Calculated properties

compound	symmetry	theory	average nearest-neighbor distance around Ru (CN = 12) [angstrom]	average nearest-neighbor distance around Cu (CN = 12) [angstrom]
Co4CuNi4Ru	P2/m	r2SCAN	2.533	2.529